Calculated properties

MoCoP (Pnma) was studied in PBEsol+DMFT, where its Sommerfeld constant equals 3.765 mJ/(mol K²).